Calculated properties

## Ta5VRhSb (Pmm2, no. 25)
PBEsol results
volume of the unit cell: 135.1 Å³
number of atoms in the cell: 8

## CaMgScIn (F-43m, no. 216)
HSE06 results
volume of the unit cell: 406.6 Å³
number of atoms in the cell: 16

## La5PdCu2 (I4/mcm, no. 140)
r2SCAN results
volume of the unit cell: 886.7 Å³
number of atoms in the cell: 32

## Ru2CoNiSi8 (R3m)
MACE-MPA-0 (machine-learned potential) results
volume of the unit cell (hexagonal axes, Z = 3): 509.7 Å³
volume per atom: 14.16 Å³

## CaTa2O6 (C2/m, no. 12)
SevenNet-l3i5 (machine-learned potential) results
volume of the unit cell (18 atoms): 255.5 Å³

## TaVSb2O10 (Cm, no. 8)
PET-MAD-S 1.6 (machine-learned potential) results
volume of the unit cell: 368.6 Å³
number of formula units Z: 2
volume per atom: 13.16 Å³

## HgZn4Se3Te2 (R3m)
Stillinger-Weber (force field) results
volume of the unit cell (hexagonal axes, 30 atoms): 772.9 Å³

## In3AlP4 (Pm, no. 6)
CHGNet 0.3.0 (machine-learned potential) results
volume of the unit cell: 196.3 Å³
number of formula units Z: 1